At the DFT (r2SCAN) level, SnCaN2 (space group I-42d) shows a cell volume V (Z = 4) of 252.5 Å³ and a volume per atom of 15.78 Å³.

According to rev-vdW-DF2, WNb3Se2S6 (space group Imm2) has a volume of the conventional unit cell (24 atoms) of 464.9 Å³ and a volume per atom of 19.37 Å³.

According to PET-OMat-S (machine-learned potential), Ir6ZrHf2Sc3 (space group Cmmm) has a unit cell volume of 417.1 Å³, a number of atoms in the cell of 24 and a volume per atom of 17.38 Å³.

According to hybrid DFT (HSE06), Sr3GeN3 (space group R-3) has a volume of the conventional unit cell (hexagonal axes, 42 atoms) of 791.7 Å³.

According to r2SCAN+rVV10, CeLaRb2S4 (space group P2/m) has a cell volume of 239.8 Å³ and a number of atoms in the cell of 8.

At the DFT (r2SCAN) level, CsHf24Sb20Te8 (space group P-6m2) shows a unit cell volume of 1561 Å³, a number of atoms in the cell of 53 and a volume per atom of 29.45 Å³.

According to r2SCAN+rVV10, SnHf2 (space group I4/mmm) has a cell volume V (6 atoms) of 128.5 Å³.

At the DFT (r2SCAN) level, Ga2InN3 (space group Cmc2_1) shows a unit cell volume of 302.6 Å³ and a number of formula units Z of 4.

At the DFT (r2SCAN) level, Mg4B6O12S (space group I-43m) shows a unit cell volume of 453.1 Å³ and a number of atoms in the cell of 46.

According to DFT (r2SCAN), La8Co2Ag3 (space group C2/m) has a cell volume V of 772.2 Å³ and a number of formula units Z of 2.

According to MS-PBEl, Al3AgTi (space group P3m1) has a unit cell volume (Z = 1) of 90.79 Å³.

According to PET-OMat-S (machine-learned potential), Mg2NbIr (space group F-43m) has a volume of the unit cell (16 atoms) of 267.1 Å³.

According to SevenNet-0 (machine-learned potential), Zn2Mg2S3Se (space group C2/m) has a volume of the conventional unit cell of 286.2 Å³, a number of formula units Z of 2 and a volume per atom of 17.89 Å³.

According to DFT (r2SCAN), Th6BaK6F30 (space group R-3) has a conventional cell volume (hexagonal axes) of 2107 Å³ and a number of formula units Z of 3.

At the r2SCAN+rVV10 level, ZnBiO2I (space group P4mm) shows a unit cell volume (Z = 1) of 102.0 Å³.

According to r2SCAN+rVV10, AuGdSrSe3 (space group Cmcm) has a cell volume of 607.2 Å³ and a number of formula units Z of 4.